- InBaP (Pnma, orthorhombic), T = 300 K: r2SCAN+rVV10 median mean free path of heat carriers 55 nm, v_median of heat-carrying phonons 2.1 km/s, median heat-carrier lifetime 24 ps
- PdAuAl2 (P-3m1): GGA-PBEsol electronic density of states near the Fermi level (within about 0.2 eV) 0.447 states/eV per atom, Fermi-surface average of vF 8.183 10⁵ m/s
- ordered Cd0.375Zn0.625Te (R3m, rhombohedral): bond-order (force field) bulk modulus K 44 GPa
- InSiTe3 (P-31m), sheet, 2 layers: rev-vdW-DF2 cleavage energy Ecl 0.3 J m-2